Calculated properties

Compound & Symmetry & System & Method & Remark & Formation energy for EF in the middle of the band gap [eV] \\
\hline
trigonal Sr3Ga3SbSi2O14 & P321, #150 & F_O, 2d position, fractional coordinates 1/3, 2/3, 0.78, growth conditions that best promote this defect & r²SCAN with HSE06 band edges & - & 0.24 \\
alpha-lanthanum metaborate & - & Mg_La, under the most favorable growth conditions for the defect & r²SCAN with HSE06 band edges & further charges may be stable & 1.04 \\
monoclinic SrCa4P8 & C2/m, #12 & As_P, Wyckoff site 8j, x = 0.22, y = 0.35, z = 0.73, optimal growth conditions for forming the defect & r²SCAN with HSE06 band edges & - & 0.09 \\
CdI2-type stannic selenide & - & As_Se, under the most favorable growth conditions for the defect & r²SCAN+rVV10 with HSE06 band edges & - & 0.95 \\
Sr6CaZr(BO3)6 & R-3 & interstitial H, in the growth that favours it most & r²SCAN with HSE06 band edges & - & 1.35 \\
monoclinic Rb6InP3S14 & C2/c, #15 & V_Rb, 8f (0.09, 0.12, 0.09), growth conditions giving the lowest defect formation energy & r²SCAN+rVV10 with HSE06 band edges & further charges may be stable & 0.05 \\
monoclinic yttrium sesquioxide & - & V_O, 4i, frac. coords. 0.03 0 0.66, growth conditions minimizing the defect's E_form & r²SCAN with HSE06 band edges & further charges may be stable & -1.84 \\
orthorhombic Ga5P3Se3 & Pmm2, #25 & C_P, growth environment most conducive to this defect, lattice site 1c (0.5, 0, 0.75) & r²SCAN with HSE06 band edges & - & 1.37 \\
monoclinic Sr2In2O5 & C2/m, #12 & N_O, 4i, frac. coords. 0.35 0 0.08, growth conditions minimizing the defect's E_form & r²SCAN with HSE06 band edges & - & 2.63 \\
orthorhombic CoGeTe & Pbca, #61 & V_Te, under the most favorable growth conditions for the defect & r²SCAN with HSE06 band edges & - & 2.56 \\
monoclinic Cu2Al2SeS3 & C2, #5 & Mg_Cu, under the most favorable growth conditions for the defect & r²SCAN with HSE06 band edges & - & 0.85 \\
monoclinic PdP2O6 & C2/c, #15 & V_Pd, under the most favorable growth conditions for the defect & r²SCAN with HSE06 band edges & The perfect crystal gains by a distortion that a defect or a carrier set off in another calculation, so it is probably unstable at 0 K, and these numbers are for the undistorted form & 2.70 \\
wurtzite magnesium selenide & - & vanadium-for-Mg substitution, under the most favorable growth conditions for the defect & r²SCAN+rVV10 with HSE06 band edges & - & 1.18 \\
rocksalt barium monoselenide & - & V_Se, under the most favorable growth conditions for the defect & r²SCAN+rVV10 with HSE06 band edges & further charges may be stable & -0.90 \\
zincblende magnesium monosulfide & - & Pr_Mg, under the most favorable growth conditions for the defect & r²SCAN with HSE06 band edges & further charges may be stable & 0.62 \\
tetragonal Ag2CdSiTe4 & I-42m, #121 & Sm_Cd, under the most favorable growth conditions for the defect & r²SCAN+rVV10 with HSE06 band edges & - & 1.61 \\
triclinic lanthanum pyrosilicate & P1, #1 & Fe_La, Wyckoff 1a (0.06, 0.53, 0.48), at the chemical potential limit that most favors the defect & r²SCAN with HSE06 band edges & further charges may be stable & 1.31 \\
monoclinic Ca5SeS4 & C2/m, #12 & V_S, 4i, frac. coords. 0.4 0 0.1, growth conditions minimizing the defect's E_form & r²SCAN with HSE06 band edges & further charges may be stable & -0.54 \\
orthorhombic BaB2Se4 & Cccm, #66 & K_Ba, under the most favorable growth conditions for the defect & r²SCAN+rVV10 with HSE06 band edges & further charges may be stable & -0.07 \\
ekanite (Ca2ThSi8O20) & - & La_Ca, under the most favorable growth conditions for the defect & r²SCAN with HSE06 band edges & further charges may be stable & -0.62 \\
triclinic Bi4(P2Se6)3 & P-1, #2 & S_Se, 2i, frac. coords. 0.17 0.78 0.3, growth conditions minimizing the defect's E_form & r²SCAN+rVV10 with HSE06 band edges & - & -0.03 \\
hexagonal K6Na3GaSb4 & P63/mmc, #194 & Si_Ga, under the most favorable growth conditions for the defect & r²SCAN+rVV10 with HSE06 band edges & - & 0.11 \\
orthorhombic tungstia & Pbcn, #60 & F_O, position 8d, fractional coordinates 0.22, 0.49, 0.01, growth limit with the lowest E_form for this defect & r²SCAN with HSE06 band edges & further charges may be stable; Its formation energy is below zero at every Fermi level, so either the crystal takes up this defect in bulk, or a competing phase that would limit it isn't listed & -1.43 \\
LaSiBO5 & P31 & F on O's site, site 3a at 0.55 0.4 0.67, in the growth that favours it most & r²SCAN with HSE06 band edges & further charges may be stable & 0.67 \\
Ca3SiO & Pnma & N on Si's site, in the growth that favours it most & r²SCAN with HSE06 band edges & - & 2.40 \\
monoclinic YCuTeS & P21/c, #14 & N_Te, under the most favorable growth conditions for the defect & r²SCAN with HSE06 band edges & - & 2.53 \\
monoclinic C7H6Cl2N4 & P21/c, #14 & F_Cl, 4e site (0.39, 0.1, 0.78), in equilibrium with the decomposition products of the host & r²SCAN+rVV10 with HSE06 band edges & - & 0.43 \\
tetragonal BaGaAlTe4 & P4/nbm, #125 & K_Ba, under the most favorable growth conditions for the defect & r²SCAN+rVV10 with HSE06 band edges & - & 0.21 \\
monoclinic lanthanum orthotantalate & - & Ti_Ta, under the most favorable growth conditions for the defect & r²SCAN with HSE06 band edges & - & 0.31 \\
burpalite (Na2CaZrSi2O7F2) & - & Cl_O, 4e site at (0.13, 0.52, 0.23), most favorable growth conditions for the defect & r²SCAN with HSE06 band edges & further charges may be stable & 1.30 \\
MgZn3O4 & Cm & N on O's site, site 2a at 0.31 0 0.3, in the growth that favours it most & r²SCAN with HSE06 band edges & - & 2.39 \\
monoclinic TlSbP2S6 & P21, #4 & Se_S, Wyckoff 2a (0.17, 0.41, 0.52), at the chemical potential limit that most favors the defect & r²SCAN+rVV10 with HSE06 band edges & further charges may be stable & -0.01 \\